DFT results

| Compound | Space group | Method | N$_{v}$ at 300 K [cm⁻³] | Energy separation to the next valence band of the same spin [eV] | Depth of the opposite-spin valence-band top below the VBM [eV] |
|---|---|---|---|---|---|
| AgF$_{6}$IrTl | C2 | DFT (r2SCAN) | 3.2e+20 | 0.04 | 0.18 |
| AmCa$_{2}$NbO$_{6}$ | Pc | DFT (r2SCAN) | 4.4e+20 | 0.00 | 1.90 |
| Cl$_{6}$NpSe$_{4}$ | P-1 | r2SCAN+rVV10 | 4.2e+20 | 0.00 | 0.89 |
| Ba$_{5}$Co$_{5}$O$_{14}$ | C2 | r2SCAN+U | 1.9e+20 | 0.15 | 0.05 |
| F$_{6}$MgMn | R-3 | r2SCAN+U | 4.4e+20 | 0.09 | 0.46 |
| Cl$_{8}$Cu$_{2}$NaNp | P-1 | r2SCAN+rVV10 | 1.5e+20 | 0.15 | 0.55 |
| Na$_{4}$NpS$_{8}$Y$_{3}$ | R-3m | DFT (r2SCAN) | 2e+20 | 0.00 | 1.78 |
| MgCr3(SO4)6 | P1 | r2SCAN+U | 1.8e+20 | 0.05 | 0.53 |
| MnF$_{3}$ (manganese trifluoride) | C2/c | r2SCAN+U | 1.6e+20 | 0.89 | 2.56 |
| EuKO$_{8}$Se$_{2}$ | P-1 | DFT (r2SCAN) | 9.4e+20 | 0.00 | 0.09 |
| Ni5O6 | C2/m | r2SCAN+U | 7.8e+19 | 0.17 | 0.22 |
| BaCu(CO3)F2 | P63/m | DFT (r2SCAN) | 5.2e+20 | 0.00 | 0.48 |
| Br$_{6}$RbTl$_{2}$V | R-3 | r2SCAN+U+rVV10 | 3.4e+20 | 0.01 | 0.21 |
| BeCrCs$_{2}$Se$_{4}$ | Fddd | r2SCAN+rVV10 | 1.3e+20 | 0.02 | 0.59 |
| Cs$_{2}$Nd$_{2}$PaS$_{6}$ | C2/m | r2SCAN+rVV10 | 6.3e+20 | 2.22 | 2.29 |
| Am3CmV4O16 | C222 | DFT (r2SCAN) | 1e+21 | 0.00 | 0.02 |